According to r2SCAN+rVV10, orthorhombic NiSi(011) on orthorhombic KAs(001) has a minimum interfacial distance of 2.42 Å and an interface dipole potential step ΔV of 3.60 eV. At the r2SCAN+rVV10 level, Fm-3m Ag(111) on I41md TaAs(001) shows a minimum interfacial distance of 2.76 Å. At the r2SCAN+rVV10 level, hexagonal AuSn(0001) on cubic MgS(100) shows a minimum interfacial distance of 2.47 Å. At the r2SCAN+rVV10 level, rhombohedral MgCN$_2$(01$\bar{1}$2) on tetragonal AgLaOS(001), lattice match 2 shows a minimum interfacial distance of 2.24 Å and an interface dipole potential step ΔV of -0.00206 eV. At the r2SCAN+rVV10 level, fcc Cu(111) on tetragonal La$_2$O$_2$Te(101) shows a minimum interfacial distance of 2.60 Å and an interface dipole potential step ΔV of 2.74 eV. At the r2SCAN+rVV10 level, P6/mmm MgB2(10-11) on R-3m BaTiF6(11-20) shows a minimum interfacial distance of 1.57 Å and an interface dipole potential step ΔV of -0.99 eV. At the r2SCAN+rVV10 level, tetragonal NbAs(001) on tetragonal Mo$_5$Si$_3$(100) shows a minimum interfacial distance of 2.53 Å. According to r2SCAN+rVV10, cubic ZrN(100) on cubic ZnS(110) has a minimum interfacial distance of 2.73 Å and an interface dipole potential step ΔV of -1.88 eV.